Computed values

compound; space group; theory; result
TiCrB4 (titanium chromium boride); No. 191; r²SCAN+SOC; "orbital moments (spins along c, Ti) -0.004 μB; orbital moments (spins along a, Ti) -0.007 μB"
TiCr2Mn3 intermetallic; No. 123; r²SCAN+SOC; orbital moments (spins along c, Ti) -0.013 μB
CrFeAlB2 (chromium iron aluminum boride); No. 38; r²SCAN+SOC; "orbital moments (spins along c, Cr) 0.003 μB; orbital moments (spins along b, Cr) 0.003 μB"
Fe7CoN2 (iron cobalt nitride); No. 225; r²SCAN+SOC; "orbital moments (spins along a, Co) 0.095 μB; orbital moments (spins along a, N) 0.002 μB"
V2Mo3Cr2 intermetallic; No. 12; r²SCAN+SOC; orbital moments (spins along b, V) -0.019 μB
In2Cu2PdCoZr2; No. 115; r²SCAN+SOC; "orbital moments (spins along a, Zr) 0.000 μB; orbital moments (spins along a, Co) 0.067 μB; orbital moments (spins along c, Zr) -0.002 μB; orbital moments (spins along c, Co) 0.064 μB"
VFe6Co intermetallic; No. 123; r²SCAN+SOC; "orbital moments (spins along c, V) -0.027 μB; orbital moments (spins along c, Co) 0.068 μB; orbital moments (spins along a, V) -0.028 μB; orbital moments (spins along a, Co) 0.068 μB"
C18H16MnN5O4; No. 2; r²SCAN+SOC; orbital moments (spins along [−0.93 1 −0.13], Mn) -0.019 μB
eta-carbide Co6W6C; -; r²SCAN+SOC; orbital moments (spins along a, W) -0.010 μB
CoNi14Ir intermetallic; No. 38; r²SCAN+SOC; "orbital moments (spins along a, Co) 0.086 μB; orbital moments (spins along c, Co) 0.085 μB"
VFe2Ru intermetallic; No. 216; r²SCAN+SOC; "orbital moments (spins along a, V) -0.023 μB; orbital moments (spins along a, Ru) 0.025 μB"